Calculated properties

- ZnPb₂O₂Br₂ (C2/m): r2SCAN+rVV10 cell volume V (Z = 2) 297.2 Å³, volume per atom 21.23 Å³
- PtTa₄ (C2/m): r2SCAN meta-GGA cell volume V 172.7 Å³, number of atoms in the cell 10
- K2SeBr6 (P4/mnc): r2SCAN+rVV10 cell volume V (Z = 2) 551.9 Å³
- ZrBa₆Se₂S₆ (Fm3̄m): PET-OMAD-S+D3(BJ) (machine-learned potential) cell volume V 1919 Å³, number of atoms in the cell 60, volume per atom 31.98 Å³
- InRh₃Ba₂ (R3̄m): r2SCAN meta-GGA cell volume V (hexagonal axes, Z = 3) 395.3 Å³
- Ca₂La₄SrBaO₁₀ (I422): SevenNet-l3i5+D3(BJ) (machine-learned potential) cell volume V 586.2 Å³, number of formula units Z 2
- Ag₂Cs₃Br (P4/mmm): SevenNet-l3i5 (machine-learned potential) cell volume V (6 atoms) 267.1 Å³
- MgYLaO₄ (P2₁/c): r2SCAN meta-GGA cell volume V 396.2 Å³, number of formula units Z 4
- Bi₂SbGaTe₆ (Cm): rev-vdW-DF2 cell volume V 650.2 Å³, number of formula units Z 2
- CdBr2Cl3 (P-1): r2SCAN+rVV10 cell volume V (Z = 2) 338.2 Å³, volume per atom 28.18 Å³
- LuB₃C (P4/mbm): r2SCAN meta-GGA cell volume V 183.6 Å³, number of atoms in the cell 20
- Ni₂W₃Ta (Fmm2): r2SCAN meta-GGA cell volume V 344.3 Å³, number of formula units Z 4
- Ga₄Ru₂TaTi (P4mm): DFT (PBEsol) cell volume V (8 atoms) 123.8 Å³
- CrTiC₂ (P6₃/mmc): r2SCAN meta-GGA cell volume V 72.80 Å³, number of formula units Z 2
- C₄Br₄S₃ (P1̄): r2SCAN+D3(BJ) cell volume V 503.0 Å³, number of formula units Z 2, volume per atom 22.86 Å³
- Si (Ia3̄): r2SCAN meta-GGA cell volume V 293.3 Å³, number of atoms in the cell 16